Calculations on neutral Vac_Mg in RbMgH2F (P4/mmm) (40-atom cell, from the pure elements) with AM05 (remark: doubtful: it includes the strain energy of another functional's geometry) yield a formation energy of 5.68 eV.

Calculations on neutral B_i in ScGe3 (Cmcm) (32-atom cell, Sc-rich) with r²SCAN yield a formation energy of 1.41 eV.

With r²SCAN, we obtain for neutral Ir_Ge (site 1 of 2) in SrLaIr4Ge4 (P4/mmm) (30-atom cell, from the pure elements) a formation energy of 1.04 eV.

Calculations on neutral Vac_Ga (site 1 of 3) in In3Ga3Al2Sb8 (Cm) (48-atom cell, from the pure elements) with r²SCAN (remark: doubtful) yield a formation energy of 2.24 eV.

Calculations on neutral In_Sc in Sc2In2GaN5 (R-3m) (30-atom cell, from the pure elements) with GGA-PBEsol yield a formation energy of 4.65 eV.

With r²SCAN, we obtain for a neutral Cu vacancy in NiCu3 (I4/mmm) (site 4d at 0 0.5 0.25, Cu-rich) a formation energy of 1.44 eV.

With LDA, we obtain for neutral H_i in Mg2Sc3Ag (P4/mmm) (24-atom cell, from the pure elements) (remark: doubtful: it includes the strain energy of another functional's geometry) a formation energy of -0.71 eV.

With SevenNet-l3i5 (machine-learned potential), we obtain for neutral Mo_Se (3-fold site) in Chevrel phase CeMo6Se8 (R-3) (30-atom cell, from the pure elements) a formation energy of 4.06 eV.